Calculated properties

r2SCAN+rVV10 predicts that Li5InAs2Te [I-4m2, #119] has a net magnetic moment per f.u. of 0.00 μB.
MS-B86bl gives GdNbO4 [C2/c, #15] (remark: other calculations of this phase find no net moment) a total spin moment of 7.00 μB/formula unit.
r2SCAN+rVV10 predicts that Bi2O2(TeO3) [Aem2, #39] has a magnetic moment of 0.00 μB per formula unit.
DFT (PBE) predicts that vacancy-ordered double perovskite Rb2PdCl6 [Fm-3m, #225] has a magnetic moment per formula unit of 0.00 μB.
DFT (PBE) gives AgCrS2 [R-3m, #166] a total magnetic moment of 0.00 μB/formula unit.
DFT (r2SCAN) predicts that NaRhF6 [R-3, #148] (remark: the magnetic order is undecided) has a magnetic moment of 0.00 μB/formula unit.
DFT (r2SCAN) gives IrCd2 [Cmcm, #63] a total spin moment of 0.00 μB per formula unit.
DFT (r2SCAN) gives RbNaFe2O4 [P2_1, #4] a magnetic moment per formula unit of 0.00 μB.
DFT (r2SCAN) predicts that Ac2S3 [Pnma] has a total spin moment of 0.00 μB/formula unit.
RPBE predicts that rhodochrosite (MnCO3) [R-3c, #167] (remark: in its own antiferromagnetic order) has a magnetic moment per formula unit of 0.00 μB.
DFT (r2SCAN) predicts that Ti8C5 [R-3m, #166] has a net magnetic moment of 0.00 μB per formula unit.
DFT (r2SCAN) gives Mg3CdO4 [Cmmm, #65] a total spin moment of 0.00 μB per formula unit.
DFT (r2SCAN) predicts that Nb3MnO6 [P6322] has a net magnetisation of 4.29 μB per formula unit.
HSE06+D3 gives Pb2Sb2S5 [Pnma, #62] a magnetic moment of 0.00 μB per formula unit.
DFT (r2SCAN) gives Ti5MoSn2 [I4/mmm, #139] a total spin moment per formula unit of 0.00 μB.
mBJ predicts that spinel Ni2GeO4 (remark: other calculations of this phase find no net moment) has a net magnetic moment of 4.00 μB/formula unit.
WC gives V2InO6 [C2/m, #12] (remark: other calculations of this phase find no net moment) a magnetic moment per formula unit of 1.00 μB.
DFT-LDA predicts that MnCo2Al4 [R-3m] (remark: other calculations of this phase find no net moment) has a net magnetic moment per f.u. of 2.97 μB.
r2SCANh gives Ho-211 (BaHo2CuO5) (remark: in its own antiferromagnetic order; 4f moments left out) a magnetic moment per formula unit of 0.00 μB.
r2SCAN+U gives W3Mo2F15 [R-3m, #166] a net moment per formula unit of 0.00 μB.
DFT (r2SCAN) gives Zr3Cd [I4/mmm, #139] a magnetic moment of 0.00 μB/formula unit.
r2SCAN+U gives ZnNi3FeRuO8 [R3m, #160] a magnetic moment per formula unit of 0.00 μB.
DFT-LDA gives Nb2CoGa8 [P4/mmm, #123] a magnetic moment of 0.00 μB per formula unit.
BLYP gives chalcopyrite MnGeP2 (remark: in its own antiferromagnetic order) a magnetic moment of 0.00 μB/formula unit.
r2SCAN+rVV10 predicts that Hg2SiSe4 [I-4] has a magnetic moment of 0.00 μB/formula unit.
r2SCAN+SOC gives VZr2 [P6/mmm] (remark: another spin order may be lower) a net moment of 1.33 μB/formula unit.
r2SCAN+D4 predicts that S3O4Cl6 [C2, #5] has a magnetic moment of 0.00 μB per formula unit.
DFT (r2SCAN) predicts that Ti2NiRh2CuAl2 [P-4m2, #115] has a magnetic moment of 0.00 μB per formula unit.
r2SCAN+rVV10 predicts that CdIn3SnP5 [C222_1, #20] has a total magnetic moment of 0.00 μB per formula unit.
DFT (r2SCAN) predicts that Li2CuSn [F-43m, #216] has a net magnetic moment of 0.00 μB per formula unit.
DFT (r2SCAN) gives HfZr4Sb4 [P-31m] a total magnetic moment of 0.00 μB per formula unit.
DFT (r2SCAN) predicts that K2LuIrO6 [Fm-3m] has a magnetic moment of 0.00 μB per formula unit.